1. ScInN2 (space group R3m): PBEsol cell volume V (hexagonal axes, 12 atoms) 177.0 Å³
2. ZnRuHf₂ (space group P4/mmm): PET-OMAD-S (machine-learned potential) conventional cell volume 68.39 Å³, number of formula units Z 1
3. SrCu2O2 (space group I41/amd): r²SCAN conventional cell volume (20 atoms) 293.2 Å³
4. tetragonal zirconium oxysulfide (space group P4/nmm): r2SCAN+D3(BJ) volume of the conventional unit cell 81.71 Å³, number of formula units Z 2
5. LaCsSe₂ (space group P-3m1): LDA unit cell volume (4 atoms) 136.3 Å³
6. GaInCu₂Se₂S₂ (space group Fmm2): PBEsol conventional cell volume 672.7 Å³, number of formula units Z 4
7. CrAlMgO₄ (space group P-4m2): r2SCAN+U unit cell volume (Z = 4) 277.2 Å³
8. Al₄CuCo₂Ir (space group R-3m): PET-OMat-S (machine-learned potential) unit cell volume (hexagonal axes) 303.0 Å³, number of formula units Z 3
9. Sn₂Ag₅Pd (space group P3m1): PET-OMAD-S (machine-learned potential) unit-cell volume (Z = 1) 147.1 Å³, volume per atom 18.38 Å³
10. Mn₄V₂Si₅ (space group Ibam): r²SCAN volume of the unit cell (Z = 4) 537.7 Å³, volume per atom 12.22 Å³
11. NbLaB₄ (space group P6/mmm): PET-OMat-S (machine-learned potential) conventional cell volume (6 atoms) 67.61 Å³
12. Ba₃Ge₄ (space group Immm): r²SCAN unit-cell volume (14 atoms) 428.0 Å³